r²SCAN+rVV10 shifted to the HSE06 gap gives Rb2CaYbSb2 in P-4m2 a theoretical optical absorption onset relative to E_g of 0.08 eV, a direct absorption onset at α = 10 μm⁻¹ of 2.49 eV, a 589 nm absorption coefficient due to k-conserving transitions of 6.1 per μm and an ideal solar cell efficiency for a 0.5 μm thick absorber with direct absorption only of 22.3 %.

r²SCAN shifted to the HSE06 gap+SOC predicts that the sodium thorium neptunium nitride Na3Th2NpN6 in C2/m has a theoretical optical absorption onset relative to E_g of 0.09 eV, a direct absorption onset at α = 10 μm⁻¹ of 2.97 eV, a 589 nm absorption coefficient due to k-conserving transitions of 2.5 per μm and an ideal solar cell efficiency for a 0.5 μm thick absorber with direct absorption only of 19.7 %.

r²SCAN+rVV10 shifted to the HSE06 gap gives Tl2HfI5Br in I4mm a theoretical optical absorption onset relative to E_g of 0.26 eV, a direct absorption onset at α = 10 μm⁻¹ of 3.35 eV, a 589 nm absorption coefficient due to k-conserving transitions of 0.00 per μm and an ideal solar cell efficiency for a 0.5 μm thick absorber with direct absorption only of 5.2 %.

r²SCAN+rVV10 shifted to the HSE06 gap gives C10H12Cl2CuO6 in C2/c a theoretical optical absorption onset relative to E_g of 0.11 eV, a direct absorption onset at α = 10 μm⁻¹ of 3.00 eV, a 589 nm absorption coefficient due to k-conserving transitions of 0.0055 per μm and an ideal solar cell efficiency for a 0.5 μm thick absorber with direct absorption only of 11.9 %.

r²SCAN+rVV10 shifted to the HSE06 gap gives the rubidium plutonium titanium selenide Rb2Pu2TiSe6 in C2/m a theoretical optical absorption onset relative to E_g of 0.31 eV, a direct absorption onset at α = 10 μm⁻¹ of 1.44 eV, a 589 nm absorption coefficient due to k-conserving transitions of 17 per μm and an ideal solar cell efficiency for a 0.5 μm thick absorber with direct absorption only of 22.4 %.

r²SCAN+rVV10 shifted to the HSE06 gap gives Cs4ReO5 in I4 a theoretical optical absorption onset relative to E_g of 0.05 eV, a direct absorption onset at α = 10 μm⁻¹ of 2.10 eV, a 589 nm absorption coefficient due to k-conserving transitions of 11 per μm and an ideal solar cell efficiency for a 0.5 μm thick absorber with direct absorption only of 15.5 %.

r²SCAN shifted to the HSE06 gap gives EuH2 (europium(II) hydride) in Pnma a theoretical optical absorption onset relative to E_g of 0.10 eV, a direct absorption onset at α = 10 μm⁻¹ of 1.96 eV, a 589 nm absorption coefficient due to k-conserving transitions of 16 per μm and an ideal solar cell efficiency for a 0.5 μm thick absorber with direct absorption only of 24.4 %.

r²SCAN shifted to the HSE06 gap+SOC gives the cesium bismuth sulfide CsBi3S5 in Pnma a theoretical optical absorption onset relative to E_g of 0.10 eV, a direct absorption onset at α = 10 μm⁻¹ of 1.91 eV, a 589 nm absorption coefficient due to k-conserving transitions of 16 per μm and an ideal solar cell efficiency for a 0.5 μm thick absorber with direct absorption only of 27.0 %.